Crystal  Symmetry  Theory  Result
Bi4Se3Te3  R3m  BEEF-vdW  unit cell volume (hexagonal axes) 1031 Å³; number of formula units Z 3
Sn$_3$ZrS$_3$Se$_5$  P3m1  r²SCAN+rVV10  unit cell volume 300.0 Å³; number of formula units Z 1